Simulation summary

Gd5As2O10I (C2/m)
functional: r2SCAN meta-GGA
remark: without LO-TO splitting
top zone-centre optical mode: 771 1/cm

Mo₂B contact to AlSb(001)
functional: r2SCAN meta-GGA
areal energy density of the interface: 1.71 J/m²

SnO₂(100) (P4₂/mnm)/PtO₂(100) (Pnnm) stack, coincidence cell 2
functional: r2SCAN+rVV10
W_sep: 3.90 J/m²
closest atomic contact across the interface: 1.99 Å
interface dipole Δ: -0.0311 eV

KAs (P2₁2₁2₁)
functional: r2SCAN and r2SCAN+rVV10
optical dielectric constant: 6.52
ionic contribution to the dielectric constant: 3.47
refraction index: 2.55
birefringence: 0.744
R (below Eg): 0.191
electronic dipole polarizability: 9.43 Å³ per formula unit

HfZrZn₁₇ (R3m)
functional: r2SCAN meta-GGA
DOS at EF: 0.22 per eV per atom

scandium monocarbide (C2/c)
functional: r2SCAN meta-GGA
formation energy from the elements: -0.56 eV per atom

BaSn₂As₂ (P4₂mc)
functional: r2SCAN+rVV10
mean atomic volume: 31.4 Å^3/atom

(100)-oriented perovskite YRuO₃ surface, 8.7-Å-thick slab
functional: vdW-DF-C09
electronic density of states near the Fermi level (within about 0.2 eV): 0.773 states/eV per atom
spin polarization ratio near the Fermi energy: -10.92 %
maximum local spin moment: 0.194 Bohr magnetons

Pt4Ag5 (I4/mmm), Cu substituting for Pt, 1 in 12
functional: r2SCAN+SOC
electronic density of states near the Fermi level (within about 0.4 eV): 0.540 states/eV per atom

C₂H₆Cl₅SeTa (Cmc2₁), at p = 2 GPa
functional: r2SCAN+D3(BJ)
mean atomic volume: 15.2 Å^3/atom

ScCrTeO6 (P-31c)
functional: r2SCAN+U and HSE06
static dielectric constant κ: 13.7

VIr₃(100) (Pm3̄m) on Cu₂ZnSiTe₄(001) (I4̄2m)
functional: r2SCAN+rVV10 with HSE06 band edges
remark: this method failed a lab check: a barrier's change between two metals on one substrate
Schottky barrier Φn: 0.53 eV
Schottky barrier Φp: 0.34 eV

BaAg₄As₃ (P4/mmm)
functional: r2SCAN meta-GGA
λ_dip (reflectance): 660 nm
reflectance at the dip: 31 %

HgBiAs (R3m)
functional: optB86b-vdW
electronic density of states near the Fermi level (within about 0.2 eV): 0.319 states/eV per atom
⟨vF⟩: 7.733 10⁵ m/s

BeCdSi₂P₄ (I4̄), As_Si defect, crystallographic site 2d, (x, y, z) = (0, 0.5, 0.75)
functional: r2SCAN with HSE06 band edges
no. of unpaired electrons for defect charge +1: 0.00
no. of unpaired electrons for defect charge 0: 1
no. of unpaired electrons for defect charge -1: 0.00

Cs₃Mo₂I₉ (P6₃/mmc)
functional: r2SCAN+U+rVV10
remark: without LO-TO splitting
top zone-centre optical mode: 202 1/cm